Calculated properties

According to r2SCAN meta-GGA, Ta4W2Al3C3 (C2/c) has a C 2p electron count per atom (filled states) of 3.2 and an occupied C 2p band center relative to the Fermi level of -5.73 eV. At the r2SCAN meta-GGA level, Ba5Ga5As (P-6m2) shows a Ba 5p electron count per atom (filled states) of 5.9, an occupied Ba 5p band center relative to the Fermi level of -14.52 eV, a Ga 4s electron count per atom (filled states) of 1.2, an occupied Ga 4s band center relative to the Fermi level of -6.13 eV, a Ga 4p electron count per atom (filled states) of 2.6 and an As 4s electron count per atom (filled states) of 1.8. According to r2SCAN meta-GGA, HfCr2 (Cmcm) has a Hf 5d electron count per atom (filled states) of 3.1, an occupied Hf 5d band center relative to the Fermi level of -1.75 eV, a Cr 3d electron count per atom (filled states) of 5.1 and an occupied Cr 3d band center relative to the Fermi level of -1.84 eV. At the rev-vdW-DF2 level, Zr2Ti2TeSSe6 (Pm) ((1+1) SL) shows a formation enthalpy of -1.2 eV/atom. At the r2SCAN+rVV10 level, the (01-2) surface of C18H20Cu2I2N2O4S2 (P-1) (ending in H over H, O, C, H, H, HI, CH, H, C2OH and CNS) shows a work of cleavage of 15.6 meV Å⁻², an occupied surface-state level above the bulk VBM of 0.11 eV and a mean of the two principal surface stresses (tension positive) of 0.0 N/m. According to r2SCAN meta-GGA, La3MgAl2O9 (P-3m1) has a wavelength at the reflectance minimum of 750 nm and a R at the reflectance dip of 3 %. At the r2SCAN with HSE06 band edges level, the point defect Va_O in calcium acid pyrophosphate (C2/c) (8f site at (0.09, 0.24, 0.6), most favorable growth conditions for the defect) (remark: further charges may be stable) shows a defect formation energy at the valence band maximum (q = +2) of -3.48 eV, a defect formation energy at the valence band maximum (q = +1) of 0.03 eV and a defect formation energy at the valence band maximum (q = 0) of 2.42 eV. According to optB86b-vdW, niobium disulfide (P6_3/mmc) has a mean density of states in a window of roughly ±0.4 eV centred on E_F of 0.605 states/eV per atom. According to r2SCAN meta-GGA, La2Cu3GaSn4 (P-4m2) has a D(E_F) with spin-orbit interaction of 0.24 per eV per atom. At the r2SCAN meta-GGA level, CaCu2GeS4 (I-42m) (remark: signs depend on the cell's orientation) shows an ionic contribution to the electro-optic coefficient r41 of 1.77 pm/V and an ionic contribution to the electro-optic coefficient r63 of -0.17 pm/V. At the r2SCAN meta-GGA level, AgPbAsS3 (P2_1/c) shows a computed widest DOS gap near the Fermi level E_F of 1.582 eV and a computed E_gap (HOMO-LUMO) of 1.582 eV. At the r2SCAN+rVV10 level, Ga2AsP (100) [zincblende (110)]/LuN (100) shows a work of interfacial separation of 0.744 J/m2, a minimum atom–atom distance between film and substrate of 2.03 Å and a dipole potential step across the interface of 1.35 eV.